{"compound": "BaSrSeF2", "space_group": "P4mm", "method": "r2SCAN+rVV10", "distance to the convex hull [meV/atom]": 124, "atomization energy per atom [eV atom⁻¹]": 5.13, "mass per unit volume [g/cm^3]": 4.35}
{"compound": "Tl2BaS2", "space_group": "R-3m", "method": "r2SCAN+rVV10", "distance to the convex hull [meV/atom]": 4, "atomization energy per atom [eV atom⁻¹]": 3.84, "mass per unit volume [g/cm^3]": 6.56, "ΔHf (incl. SOC) [eV atom⁻¹]": -1.181}